DFT results

compound & symmetry & functional & bulk modulus B$_{0}$ [GPa] & observed \\
\hline
Au$_{2}$O$_{10}$Se$_{3}$ & Cmc2$_{1}$, #36 & r2SCAN+rVV10 & 43 & - \\
O$_{4}$PTl & Cmcm, #63 & DFT (r2SCAN) & 75 & - \\
AlAs$_{2}$LiO$_{7}$ & C2, #5 & DFT (r2SCAN) & 121 & - \\
rock-salt YbS & Fm-3m & rev-vdW-DF2 & 69 & bulk modulus = 72 GPa \\
AgHf$_{3}$Mn$_{2}$ & P4/mmm, #123 & DFT (r2SCAN) & 144 & - \\
AgTi & P4/mmm, #123 & DFT-LDA & 140 & - \\
Ti4Te5S & C2/m & DFT (r2SCAN) & 52 & - \\
ZnIn5S8 & F-43m & DFT (r2SCAN) & 69 & - \\